Li4CaN2 (I4_1/amd) | DFT (r2SCAN) | atomic volume: 13 A^3/atom
CsCl-type LiPb | vdW-DF-cx | DOS within ~0.4 eV of E_F: 0.349 states/eV per atom
lithium titanium pyrophosphate (P2_1) | r2SCAN+U | m_e* (3° from [100]): 8.1 m0 | electron effective mass along [010]: 26 m0
Cu10Hg3Zn2Sn5S20 (C2), (20-1) surface, ending in S over Zn | DFT (r2SCAN) | work function Φ: 5.7 eV
h-boron nitride, Al in an interstitial position (Al_i) | r2SCAN+rVV10 with HSE06 band edges (remark: further charges may be stable) | (2-/-) defect level above the top of the valence band: 5.28 eV
Sr2Pt6GaGe (C2/m) | DFT (r2SCAN) | Pt 5d orbital occupancy per atom: 9.2 | occupied Pt 5d band centre relative to E_F: -2.99 eV | Ga 4s orbital occupancy per atom: 1.3 | occupied Ga 4s band centre relative to E_F: -7.17 eV | Ga 4p orbital occupancy per atom: 2.4 | occupied Ga 4p band centre relative to E_F: -3.37 eV
SrNi4GeP2 (P4/mmm) | DFT (r2SCAN) | ε″ (interband, 0.5 eV): 44 | ε″ (interband, 0.75 eV): 38 | ε″ (interband, 1 eV): 33 | ε″ (interband, 1.25 eV): 24 | ε″ (interband, 1.5 eV): 19 | ε″ (interband, 2 eV): 14
Zr2AlC (R3m), at the lattice parameters of Ti2AlC | DFT (r2SCAN) | lowest zone-center optical phonon frequency (negative if imaginary): 214.8 1/cm